Calculations on Ni8GeP2 (Immm) with r²SCAN yield a number of 3d electrons per nickel atom in filled states of 8.9, a mean energy of the filled nickel 3d states measured from the Fermi level of -2.28 eV, a number of 4s electrons per germanium atom in filled states of 1.4, a mean energy of the filled germanium 4s states measured from the Fermi level of -10.35 eV, a number of 4p electrons per germanium atom in filled states of 3.2 and a mean energy of the filled germanium 4p states measured from the Fermi level of -5.01 eV.